First-principles data

Within r²SCAN+rVV10, BiZrCl₂ in P1̄ is found to have an effective mass of electrons at an angle of 7° to the crystallographic a axis of 0.27 mₑ, an electron effective mass at 17° from [11̄0] of 2.7 mₑ and an electron effective mass along a direction 15° from the reciprocal axis c* of 5.7 mₑ.
Within DFT-r2SCAN, Cs₂LiAlH₆ in P3̄m1 is found to have an effective mass of conduction electrons within the a–b plane of 0.43 mₑ and an electron mass parallel to the c-axis of 0.48 mₑ.